First-principles data

Sr5Zn4Al (P4/mmm) by r²SCAN => mean Bader charge (Sr) 1.23 e, mean Bader charge (Zn) -1.22 e, mean Bader charge (Al) -1.31 e
Pd4Ni2As3 (Amm2, orthorhombic) by r²SCAN => mean Bader charge (Ni) 0.18 e, mean Bader charge (Pd) -0.04 e, mean Bader charge (As) -0.07 e
IrV6Sb (Pm-3, cubic) by r²SCAN => mean Bader charge (V) 0.63 e, mean Bader charge (Ir) -2.39 e, mean Bader charge (Sb) -1.40 e
RbZnSbTe3 (Cmcm) by r²SCAN+rVV10 => mean Bader charge (Rb) 0.79 e, mean Bader charge (Zn) 0.54 e, mean Bader charge (Sb) 0.71 e, mean Bader charge (Te) -0.68 e
Co2CaSi4O12 (C2, monoclinic) by r²SCAN+U => mean Bader charge (Ca) 1.63 e, mean Bader charge (Co) 1.84 e, mean Bader charge (Si) 3.33 e, mean Bader charge (O) -1.55 e
La4NS3 (I4/mmm, tetragonal) by r²SCAN => mean Bader charge (La) 1.62 e, mean Bader charge (N) -1.86 e, mean Bader charge (S) -1.54 e
La3RhSi3 (C2/m) by r²SCAN => mean Bader charge (La) 1.25 e, mean Bader charge (Rh) -1.13 e, mean Bader charge (Si) -0.87 e
PtTaS5 (Cmcm, orthorhombic) by r²SCAN+rVV10 => mean Bader charge (Pt) 0.49 e, mean Bader charge (Ta) 2.13 e, mean Bader charge (S) -0.52 e
Mg2YGe (P4/mmm, tetragonal) by r²SCAN => mean Bader charge (Y) 1.29 e, mean Bader charge (Mg) 0.62 e, mean Bader charge (Ge) -2.53 e
ZnCu3Y4 (Pmmm, orthorhombic) by r²SCAN => mean Bader charge (Y) 1.50 e, mean Bader charge (Cu) -1.53 e, mean Bader charge (Zn) -1.42 e
Sr3TeO6 (P-1, triclinic) by r²SCAN => mean Bader charge (Sr) 1.62 e, mean Bader charge (Te) 3.39 e, mean Bader charge (O) -1.38 e
Sn4RhLa2 (Amm2, orthorhombic) by r²SCAN => mean Bader charge (La) 1.46 e, mean Bader charge (Rh) -1.11 e, mean Bader charge (Sn) -0.45 e
Sn2Ir2La7 (Imm2, orthorhombic) by r²SCAN => mean Bader charge (La) 1.15 e, mean Bader charge (Ir) -2.14 e, mean Bader charge (Sn) -1.89 e
LiZr2(PO4)3 (R-3c) by r²SCAN => mean Bader charge (Li) 0.94 e, mean Bader charge (Zr) 2.81 e, mean Bader charge (P) 3.91 e, mean Bader charge (O) -1.53 e
Fe4O5F3 (P-1, triclinic) by r²SCAN+U => mean Bader charge (Fe) 2.00 e, mean Bader charge (O) -1.13 e, mean Bader charge (F) -0.78 e
MgZrAgZn (F-43m) by r²SCAN => mean Bader charge (Mg) 1.56 e, mean Bader charge (Zr) 1.34 e, mean Bader charge (Ag) -1.66 e, mean Bader charge (Zn) -1.23 e
Li2VSiO5 (P4/nmm) by r²SCAN+U => mean Bader charge (Li) 0.91 e, mean Bader charge (V) 2.16 e, mean Bader charge (Si) 3.31 e, mean Bader charge (O) -1.46 e
C15H18N2O3 (P21, monoclinic) by r²SCAN+rVV10 => mean Bader charge (C) 0.28 e, mean Bader charge (H) 0.13 e, mean Bader charge (O) -1.26 e, mean Bader charge (N) -1.33 e
Sr4Sb2O9 (P21/c, monoclinic) by r²SCAN => mean Bader charge (Sr) 1.62 e, mean Bader charge (Sb) 2.99 e, mean Bader charge (O) -1.38 e
Ga4Y2Ba6O15 (P2/c, monoclinic) by r²SCAN => mean Bader charge (Ba) 1.57 e, mean Bader charge (Y) 2.21 e, mean Bader charge (Ga) 1.85 e, mean Bader charge (O) -1.42 e
SnAg3Ba (I4mm, tetragonal) by r²SCAN => mean Bader charge (Ba) 1.32 e, mean Bader charge (Ag) -0.38 e, mean Bader charge (Sn) -0.20 e
Zr5Pb3Sn (P63/mcm) by r²SCAN => mean Bader charge (Zr) 1.10 e, mean Bader charge (Pb) -1.46 e, mean Bader charge (Sn) -1.11 e
FeAc2N3 (Immm, orthorhombic) by r²SCAN => mean Bader charge (Fe) 1.03 e, mean Bader charge (Ac) 1.97 e, mean Bader charge (N) -1.66 e
CsRe3S4Br2 (P21/c) by r²SCAN+rVV10 => mean Bader charge (Cs) 0.86 e, mean Bader charge (Re) 0.99 e, mean Bader charge (S) -0.68 e, mean Bader charge (Br) -0.56 e
Pt3IrNi2 (Cmmm, orthorhombic) by r²SCAN => mean Bader charge (Ni) 0.43 e, mean Bader charge (Ir) 0.05 e, mean Bader charge (Pt) -0.30 e
NiTa14 (P42/mnm, tetragonal) by r²SCAN => mean Bader charge (Ta) 0.08 e, mean Bader charge (Ni) -1.14 e
Sc4Ge2N (I4/mmm, tetragonal) by r²SCAN => mean Bader charge (Sc) 1.57 e, mean Bader charge (Ge) -2.16 e, mean Bader charge (N) -1.97 e
C22H24N4O4Zn (P-1, triclinic) by r²SCAN+rVV10 => mean Bader charge (N) -1.08 e, mean Bader charge (H) 0.06 e, mean Bader charge (Zn) 1.40 e, mean Bader charge (C) 0.29 e, mean Bader charge (O) -1.24 e
Ga2PtRhSr (P4/nmm, tetragonal) by r²SCAN => mean Bader charge (Sr) 1.42 e, mean Bader charge (Rh) -0.81 e, mean Bader charge (Pt) -1.42 e, mean Bader charge (Ga) 0.40 e
ordered Hf1.5Zr0.5Zn (P4/mmm, tetragonal) by r²SCAN => mean Bader charge (Hf) 0.57 e, mean Bader charge (Zr) 0.54 e, mean Bader charge (Zn) -1.13 e
Sn3InLa3 (C2/m, monoclinic) by r²SCAN => mean Bader charge (La) 1.31 e, mean Bader charge (In) -0.48 e, mean Bader charge (Sn) -1.15 e
IrZrY (P-62m, hexagonal) by r²SCAN => mean Bader charge (Y) 1.61 e, mean Bader charge (Zr) 1.24 e, mean Bader charge (Ir) -2.85 e